{"compound": "tetragonal HfYSb", "space_group": "I4/mmm", "method": "SevenNet-0 (machine-learned potential)", "unit cell volume [Å³]": 301.7, "number of atoms in the cell": 12}
{"compound": "orthorhombic BaB2O4", "space_group": "Pbcn", "method": "r²SCAN", "unit cell volume [Å³]": 394.8, "number of formula units Z": 4}